orthorhombic Pd3Hf2 (Cmcm) by r²SCAN → electric field gradient Vzz at Hf 5.72 ×10²¹ V/m², Hf-site field-gradient asymmetry parameter 0.15, absolute value of eQV_zz/h at the hafnium nucleus 466 MHz, max. NQR freq. (Hf) 99.6 MHz